DFT results

Compound	Symmetry	Theory	Remark	Energy above the convex hull of competing phases [meV atom⁻¹]
Ag2HgGeTeS3	No. 1	r2SCAN+rVV10	with spin-orbit coupling	41